Within r²SCAN+U, MnTiO₃ (manganese metatitanate) [R3c] is found to have a free path beyond which half of the heat is carried at 300 K by the Boltzmann equation in r2SCAN+U of 39.6 nm and a share of the heat-carrying phonons' scattering that is by four-phonon collisions at 300 K by the Boltzmann equation in r2SCAN+U of 5.0 %.